DFT results

When La₂NiTiO₆ (space group R3̄, no. 148) is calculated with DFT-r2SCAN (remark: not the ground state), the unit cell volume (hexagonal axes, Z = 3) is 360.9 Å³. We ran DFT-HSE06 on Mn₂(BF₄)F₃ (space group C2, no. 5) and found that its unit cell volume (Z = 2) is 265.2 Å³.